LaFeGa5 (#123) by PET-OMat-S (machine-learned potential) (remark: not the ground state) => elastic stiffness c44 53.76 GPa, Voigt-Reuss-Hill Poisson ratio ν_VRH 0.222, longitudinal sound speed in the polycrystalline material 4.547 km/s, aggregate shear-wave velocity V_S 2.718 km/s, θ_D from the mean sound velocity 335.0 K
SrMoNO2 (#123) by PET-OMAD-S (machine-learned potential) => elastic stiffness c44 96.25 GPa, Voigt-Reuss-Hill Poisson ratio ν_VRH 0.268, longitudinal sound speed in the polycrystalline material 7.528 km/s, aggregate shear-wave velocity V_S 4.240 km/s, θ_D from the mean sound velocity 608.2 K
Ga4As3Sb (P-4m2) by GFN1-xTB (tight binding) => elastic stiffness c44 30.98 GPa, Voigt-Reuss-Hill Poisson ratio ν_VRH 0.317, estimated Vickers hardness (empirical correlation) 3.565 GPa, longitudinal sound speed in the polycrystalline material 4.149 km/s, aggregate shear-wave velocity V_S 2.146 km/s, θ_D from the mean sound velocity 243.6 K
ScSbSe (#139) by SOGGA11 => elastic stiffness c44 20.38 GPa, Voigt-Reuss-Hill Poisson ratio ν_VRH 0.311, longitudinal sound speed in the polycrystalline material 4.501 km/s, aggregate shear-wave velocity V_S 2.358 km/s, θ_D from the mean sound velocity 275.0 K
CaFeC (#129) by PET-OMat-S (machine-learned potential) => elastic stiffness c44 22.77 GPa, Voigt-Reuss-Hill Poisson ratio ν_VRH 0.138, longitudinal sound speed in the polycrystalline material 5.223 km/s, aggregate shear-wave velocity V_S 3.385 km/s, θ_D from the mean sound velocity 435.5 K
TiWNiCu (P4mm) by PET-OMat-S (machine-learned potential) => elastic stiffness c44 101.4 GPa, Voigt-Reuss-Hill Poisson ratio ν_VRH 0.335
Zn2BiSbO6 (#148) by PET-OMat-S (machine-learned potential) => elastic stiffness c44 45.26 GPa, Voigt-Reuss-Hill Poisson ratio ν_VRH 0.345, longitudinal sound speed in the polycrystalline material 5.309 km/s, aggregate shear-wave velocity V_S 2.586 km/s, θ_D from the mean sound velocity 362.4 K
FeCoAl (#107) by SevenNet-0 (machine-learned potential) (remark: doubtful: it relaxed to a cell whose proportions differ from the given one's by over 8%) => elastic stiffness c44 91.73 GPa, Voigt-Reuss-Hill Poisson ratio ν_VRH 0.344, longitudinal sound speed in the polycrystalline material 6.220 km/s, aggregate shear-wave velocity V_S 3.033 km/s, θ_D from the mean sound velocity 445.4 K
ScHfIrPd (#216) by HSE06 => elastic stiffness c44 65.36 GPa, Voigt-Reuss-Hill Poisson ratio ν_VRH 0.374, longitudinal sound speed in the polycrystalline material 4.339 km/s, aggregate shear-wave velocity V_S 1.948 km/s, θ_D from the mean sound velocity 251.8 K
Pt8Sb (I4/mmm) by SevenNet-0 (machine-learned potential) => elastic stiffness c44 43.16 GPa, Voigt-Reuss-Hill Poisson ratio ν_VRH 0.442, longitudinal sound speed in the polycrystalline material 3.629 km/s, aggregate shear-wave velocity V_S 1.170 km/s, θ_D from the mean sound velocity 156.7 K
RbLaPbF6 (#143) by SevenNet-0 (machine-learned potential) => elastic stiffness c44 19.56 GPa, Voigt-Reuss-Hill Poisson ratio ν_VRH 0.314, longitudinal sound speed in the polycrystalline material 3.578 km/s, aggregate shear-wave velocity V_S 1.863 km/s, θ_D from the mean sound velocity 242.2 K
Cs3SO4H (#215) by PBEsol => elastic stiffness c44 10.51 GPa, Voigt-Reuss-Hill Poisson ratio ν_VRH 0.276, longitudinal sound speed in the polycrystalline material 3.019 km/s, aggregate shear-wave velocity V_S 1.680 km/s, θ_D from the mean sound velocity 195.5 K